Calculated properties

GGA-PBEsol predicts that RbGaSbH [P3m1] (remark: doubtful: two programs disagree under PBEsol) has a ⟨ε<sub>∞</sub>⟩ of 9.613 and a directionally averaged long-wavelength refractive index of 3.100.

r2SCAN+rVV10 with HSE06 band edges gives the point defect Vac(Te) in SbSiTe3 [R-3] (in the growth that favours it most) a formation energy at the VBM for charge state -4 of 2.94 eV.

r²SCAN predicts that monoclinic Ca<sub>2</sub>MgPuO<sub>6</sub> [P2<sub>1</sub>/c] has an effective mass of holes in the b direction of 3.1 m₀, a m* of holes at 10° from the normal to (001) of 3.6 m₀ and a valence-band hole effective mass at an angle of 10° to a of 16 m₀.

r²SCAN gives rhombohedral Ba<sub>3</sub>Ni<sub>7</sub>B<sub>2</sub> [R-3m] a formation energy per atom of -0.03 eV/atom.

r2SCAN with HSE06 band edges predicts that Li on Zn's site in Zn3Se2S [Cc] (site 4a at 0 0.08 0) has a (0/1−) thermodynamic transition level above the valence band edge of 0.09 eV and a (0/1−) thermodynamic transition level below the conduction band edge of 2.59 eV.

HSE06 gives a neutral Mg interstitial in Mg2CdZnS4 [P3m1] (48-atom cell) a computed width of the largest electronic gap close to E<sub>F</sub> of 1.916 eV and a computed energy separation between the highest filled and lowest empty states of 1.916 eV.

r2SCAN+rVV10 gives tetragonal K<sub>2</sub>Sc<sub>2</sub>Bi<sub>2</sub>Se [I4/mmm] a ρλ along the worst axis of 102 ×10⁻¹⁶ Ω m².

r2SCAN+SOC gives CoSc7Br12 [R-3] (remark: The undoped crystal's own electrons and holes change the coefficient by 10 μV/K or more up to 10¹⁹ per cm³ at 300 K, up to 10²¹ at 600 K and up to 10²¹ at 900 K, and the second set's often at heavier doping and lower temperature too. Those values hang on the gap, and on giving electrons and holes the same relaxation time. r2SCAN usually makes a gap too narrow. HSE06 gives these bands a gap of 0.64 eV) an undoped conductivity σ along lattice vector a divided by scattering time τ at 300 K of 0.092 ×10¹⁸ per Ω m s, an undoped conductivity σ along lattice vector a divided by scattering time τ at 600 K of 1.0 ×10¹⁸ per Ω m s, an undoped conductivity σ along lattice vector a divided by scattering time τ at 900 K of 2.1 ×10¹⁸ per Ω m s, an intrinsic σ/τ along c at 300 K of 0.13 ×10¹⁸ per Ω m s, an intrinsic σ/τ along c at 600 K of 1.4 ×10¹⁸ per Ω m s and an intrinsic σ/τ along c at 900 K of 2.8 ×10¹⁸ per Ω m s.

HSE06 gives triclinic BiRuO<sub>5</sub> [P1] a computed E<sub>g</sub> of 1.07 eV.

r2SCAN+rVV10 with HSE06 band edges predicts that a tetragonal GeO<sub>2</sub>(100)/L-Mg<sub>2</sub>NF(001) heterostructure has a ΔE<sub>v</sub> (GeO<sub>2</sub> relative to Mg<sub>2</sub>NF) of -2.07 eV and a ΔE<sub>c</sub> (GeO<sub>2</sub> relative to Mg<sub>2</sub>NF) of -1.99 eV.

r²SCAN predicts that tetragonal Mg<sub>4</sub>Ag<sub>5</sub>Al [P4/mmm] (remark: metallic, and in good metals electrons carry most of the heat) has a B/G of 2.39, a longitudinal sound velocity v<sub>L</sub> of 4.38 km s⁻¹, a v<sub>t</sub> of 2.27 km s⁻¹, a mean acoustic wave velocity of 2.54 km s⁻¹, a Θ<sub>D</sub> of 291 K and a κ<sub>L</sub>,min of 0.73 W/(m·K).

r²SCAN predicts that Y2GeO5 [C2/c] has an average QTAIM charge of Y of 2.27 e, an average QTAIM charge of Ge of 2.45 e and an average QTAIM charge of O of -1.40 e.

RPBE predicts that chalcopyrite ZnGeP2 [I-42d] has an optical dielectric constant of 12.1. In the lab, it shows an electronic permittivity of 10.07 (chalcopyrite).

GGA-PBEsol predicts that trigonal Be<sub>3</sub>Hg<sub>2</sub>ZnSe<sub>6</sub> [P3m1] has a lowest q = 0 optical phonon frequency ν<sub>opt</sub> (minus sign if imaginary) of 12.80 cm⁻¹.

r²SCAN gives As incorporated on the Si sublattice adjacent to the N interstitial in 4H-SiC a (2+/1+) thermodynamic transition level above the valence band edge of -0.10 eV and a (1+/0) thermodynamic transition level above the valence band edge of 1.32 eV.

SevenNet-l3i5+D3(BJ) (machine-learned potential) predicts that tetragonal ScTaN<sub>2</sub>O [P4mm] (remark: without LO-TO splitting) has a maximum zone-center phonon frequency (no LO-TO splitting) of 764 cm⁻¹.

HSE06 predicts that C on Al's site in amorphous Al3O3N (remark: this method missed its lab check in oxides; a learned potential made the glass) has a standard deviation over sites of the vertical charge transition level above the VBM, charge 0 to +1 of 1.10 eV and a standard deviation over sites of the vertical charge transition level above the VBM, charge 0 to -1 of 1.11 eV.

HSE06 gives a random substitutional alloy of Sc<sub>x</sub>In<sub>1−x</sub>NbO<sub>4</sub> (x = 0.75) [P2/c] a computed E<sub>g</sub> of 5.11 eV.

LAK, Reuss's bound, as under hydrostatic pressure predicts that alpha-PbAlO(BO<sub>3</sub>) has a B<sub>0</sub> of 79 GPa.

MACE-MPA-0 (machine-learned potential) predicts that tetragonal SrFeRhP<sub>2</sub> [I-4m2] has a B<sub>0</sub> of 83 GPa.

r²SCAN predicts that orthorhombic LiCaN [Pnma] (600 K) has a frequency ω at which the normalized cumulative κ<sub>L</sub> reaches 50% of 106 cm⁻¹ and a frequency ω at which the normalized cumulative κ<sub>L</sub> reaches 90% of 286 cm⁻¹.

GGA-PBEsol gives orthorhombic Rb<sub>2</sub>PdO<sub>2</sub> [Cmc2<sub>1</sub>] (remark: doubtful) a static k value of 9.7.

r²SCAN predicts that tetragonal LaTa<sub>2</sub>Al<sub>4</sub> [I4/mmm] has a La 5d orbital occupancy per atom of 2.5, an occupied La 5d band centre relative to E<sub>F</sub> of -2.19 eV, a La 4f orbital occupancy per atom of 0.1, an occupied La 4f band centre relative to E<sub>F</sub> of -1.56 eV, a Ta 5d orbital occupancy per atom of 4.1 and an occupied Ta 5d band centre relative to E<sub>F</sub> of -1.71 eV.

r²SCAN gives trigonal Li<sub>3</sub>PrAs<sub>2</sub> [P-3m1] a volume of 18.8 Å³/atom.